vdW-DF-C09 gives Ir3Pd5 (P4/mmm) a volume of the conventional unit cell of 115.1 Å³ and a number of formula units Z of 1. PET-OMat-S (machine-learned potential) predicts that GaIn<sub>2</sub>SbAs<sub>2</sub> (Cm) has a volume of the conventional unit cell of 356.3 Å³ and a number of atoms in the cell of 12. PBEsol gives AgSnGe2Te4 (P2/m) a volume of the conventional unit cell (8 atoms) of 209.3 Å³. r2SCAN+D3(BJ) predicts that C<sub>6</sub>H<sub>7</sub>NO<sub>3</sub> (P2<sub>1</sub>/m) has a volume of the conventional unit cell of 307.7 Å³ and a number of formula units Z of 2. SG4 gives V2CGe (R-3m) a volume of the conventional unit cell (hexagonal axes) of 141.3 Å³, a number of atoms in the cell of 12 and a volume per atom of 11.78 Å³. r²SCAN predicts that Na<sub>6</sub>C<sub>4</sub>N<sub>4</sub> (C2/m) has a volume of the conventional unit cell (28 atoms) of 376.6 Å³ and a volume per atom of 13.45 Å³. PBE+D3(BJ) gives HgCdI<sub>4</sub> (C2/m) a volume of the conventional unit cell of 431.0 Å³ and a number of formula units Z of 2. r²SCAN predicts that Ag<sub>6</sub>Au<sub>8</sub>Pt (R-3) has a volume of the conventional unit cell (hexagonal axes, Z = 3) of 795.1 Å³. r²SCAN predicts that TiNaCsO<sub>3</sub> (Cmcm) has a volume of the conventional unit cell of 378.7 Å³ and a number of formula units Z of 4. PBE predicts that NiCoFe (I4mm) has a volume of the conventional unit cell (Z = 2) of 67.15 Å³ and a volume per atom of 11.19 Å³. PBE predicts that NiCo<sub>2</sub>RuSi<sub>4</sub> (R-3m) has a volume of the conventional unit cell (hexagonal axes) of 274.4 Å³ and a number of formula units Z of 3. SOGGA gives NiTa<sub>3</sub> (Pm-3n) a volume of the conventional unit cell of 127.3 Å³, a number of formula units Z of 2 and a volume per atom of 15.92 Å³. MACE-MPA-0 (machine-learned potential) gives ZnAg<sub>2</sub>SiS<sub>2</sub>TeSe (Cm) a volume of the conventional unit cell (16 atoms) of 390.8 Å³. r²SCAN predicts that ScYO<sub>3</sub> (P3m1) has a volume of the conventional unit cell of 61.43 Å³ and a number of atoms in the cell of 5. r2SCAN+rVV10 predicts that FeRuZrSi (F-43m) has a volume of the conventional unit cell of 220.2 Å³ and a number of formula units Z of 4. r²SCAN predicts that FeCrAs<sub>2</sub> (Pnnm) has a volume of the conventional unit cell of 128.5 Å³ and a number of formula units Z of 2. r²SCAN predicts that ScBa<sub>2</sub>O<sub>3</sub>Cl (P4/nmm) has a volume of the conventional unit cell (14 atoms) of 262.6 Å³ and a volume per atom of 18.76 Å³. PBEsol gives MnFeTi3O8 (Cm) (remark: not the ground state) a volume of the conventional unit cell (26 atoms) of 280.5 Å³ and a volume per atom of 10.79 Å³. r²SCAN predicts that BaO (P42/mnm) has a volume of the conventional unit cell of 216.5 Å³, a number of formula units Z of 4 and a volume per atom of 27.06 Å³. r²SCAN predicts that Co<sub>2</sub>As (Fm-3m) has a volume of the conventional unit cell of 151.2 Å³ and a number of formula units Z of 4. WC gives Fe<sub>7</sub>CaO<sub>12</sub> (Im-3) (remark: not the ground state) a volume of the conventional unit cell of 358.1 Å³ and a number of formula units Z of 2. revTPSS predicts that D022 Ni<sub>3</sub>V (I4/mmm) has a volume of the conventional unit cell of 85.92 Å³ and a number of formula units Z of 2. PBEsol predicts that GaMnLa (P4/nmm) (remark: not the ground state) has a volume of the conventional unit cell of 126.6 Å³, a number of formula units Z of 2 and a volume per atom of 21.10 Å³. PET-OMAD-S (machine-learned potential) predicts that TiGeCSi (P3m1) has a volume of the conventional unit cell (4 atoms) of 63.12 Å³ and a volume per atom of 15.78 Å³.